Q: What does HSE06 give for La8Ga2Ti2O19 (lanthanum gallium titanium oxide) (Pm)?
A: The formation energy per atom is -3.27 eV atom⁻¹.

Q: What does r2SCAN+U and HSE06 give for TiV2MoO6 (R3)?
A: The elastic stiffness C15 is 32.5 GPa.

Task: estimate the HSE06 result for BaPdNpO6 (barium palladium neptunium oxide) (P-31c).
Answer: computed minimum direct band gap 2.87 eV

Q: What does PBEsol give for CaAu2Al (R-3m) (remark: without LO-TO splitting)?
A: The highest-frequency Γ mode without LO–TO splitting is 279 cm^-1.